Calculated properties

Calculations on Rh2NbSn in I4/mmm with r²SCAN yield a formation energy of -0.50 eV/atom.

Calculations on the I_{Se} defect in gamma-GaSe in R3m, #160 (on the 3a site, fractional coordinates 0, 0, 0.29) with r2SCAN+rVV10 with HSE06 band edges yield a zero phonon line (hole capture at charge 0) of 1.27 eV, a relaxation energy (hole capture at charge 0) of 0.74 eV, a mean phonon energy (hole capture at charge 0) of 16 meV, a lower bound on the Huang Rhys factor (hole capture at charge 0) of 47.3, a classical barrier to nonradiative capture (hole capture at charge 0) of 0.10 eV and an emission peak if radiative (hole capture at charge 0) of 0.54 eV.

With r2SCAN+rVV10, we obtain for GeBi2Te4 in R-3m (-1.5% uniaxial strain along [1-100]) an energy relative to the unstrained cell of 1.377 meV/atom and a uniaxial stress, positive in tension of -0.889 GPa.

Calculations on a-TaSiOx (Ta:Si = 64:36) with r2SCAN+rVV10 (remark: a learned potential made the glass; this method failed its lab check; its conductivities tend to be low) yield a Allen-Feldman thermal conductivity (100 K) of 0.328 W/(m K), a Allen-Feldman thermal conductivity (150 K) of 0.432 W/(m K), a Allen-Feldman thermal conductivity (200 K) of 0.504 W/(m K), a Allen-Feldman thermal conductivity (250 K) of 0.558 W/(m K), a Allen-Feldman thermal conductivity (400 K) of 0.660 W/(m K) and a Allen-Feldman thermal conductivity (500 K) of 0.697 W/(m K).

Calculations on orthorhombic Y2TiCo2 in Immm, #71 with r²SCAN yield a field gradient Vzz (Y) of 5.55 ×10²¹ V/m², a field gradient's asymmetry (Y) of 0.85, a field gradient Vzz (Ti) of 3.26 ×10²¹ V/m², a field gradient's asymmetry (Ti) of 0.81, a quadrupole coupling size (Ti) of 19.5 MHz and a highest NQR line (Ti) of 3.87 MHz.

With r2SCAN+rVV10, we obtain for the Ag(110) [Fm-3m]/Bi12GeO20(110) [I23] interface a shortest distance across of 2.31 Å and an interface dipole of 0.307 eV.

Calculations on tetragonal W2Al in I4/mcm, #140 with PET-MAD-S 1.6 (machine-learned potential) yield a lowest optical phonon at the zone centre (negative if imaginary) of 101.2 cm⁻¹.

With r²SCAN, we obtain for trigonal Y2Ir12Si7 in P-3, #147 a unscreened plasma energy of free electrons of 2.07 eV, a least unscreened plasma energy over polarisations of 1.75 eV, a lowest plasmon of 22.37 eV, a sunlight absorbed by an opaque piece of 46 %, a daylight through a 10 nm film of 20 % and a width of hyperbolic range of 0.00 eV.

Calculations on tetragonal InAl2P2Bi in I-4m2, #119 with r2SCAN+rVV10 yield a calculated smallest direct gap of 0.767 eV.

With r2SCAN with HSE06 band edges, we obtain for the F_{O} defect in delafossite AgInO2 in R-3m, #166 (remark: further charges may be stable) a transition level above valence band (+1/0) of 1.56 eV and a transition level below conduction band (+1/0) of 0.06 eV.

Calculations on MgZnF4 in Pnc2 (at 300 K) with r²SCAN yield a frequency below which heat is carried (50%) of 76 cm-1 and a frequency below which heat is carried (90%) of 215 cm-1.

With r²SCAN, we obtain for hexagonal Sc6Sb2P in P-62m, #189 a states at the Fermi level per eV per atom of its element (Sc 3d) of 0.91, a states at the Fermi level per eV per atom of its element (Sb 5s) of 0.009, a states at the Fermi level per eV per atom of its element (Sb 5p) of 0.088 and a states at the Fermi level per eV per atom of its element (P 3p) of 0.046.

With HSE06, we obtain for Ca3DyBi3 in Cc (remark: 4f levels left out) a calculated least direct gap of 1.09 eV.

Calculations on monoclinic K3ErSc2S6 in C2/m, #12 with r²SCAN yield a formation energy of -2.08 eV/atom.

With r²SCAN, we obtain for MnCoB2 in Pmc21 an interband ε2 (3 eV) of 12 and an interband ε2 (5 eV) of 11.

Calculations on monoclinic Cd2Sn2As3P in C2, #5 with HSE06 + spin-orbit coupling yield a undoped Seebeck coefficient (third, 300 K) of -686 μV/K, a undoped Seebeck coefficient (third, 600 K) of -333 μV/K and a undoped Seebeck coefficient (third, 900 K) of -212 μV/K.